Simulation summary

When largely disordered HfSr on amorphous Al2O3 with 2 O/nm² between them is calculated with r²SCAN (remark: a learned potential made the glass), the work function Φ of the detached electrode is 2.754 eV and the rigid work of separation is 3.969 J/m².